DFT results

| crystal | space group | theory | result |
|---|---|---|---|
| SrRu$_2$O$_6$ | P-31m, No. 162 | DFT-PBEsol | cell volume V 121.3 Å³; number of atoms in the cell 9; volume per atom 13.48 Å³ |
| NbNi$_4$Al | F-43m, No. 216 | DFT-HSE06 | cell volume V (24 atoms) 291.2 Å³; volume per atom 12.13 Å³ |